DFT results

## TaNbCo3Ni (space group R3m)
LDA results
volume per atom: 12.0 Å^3/atom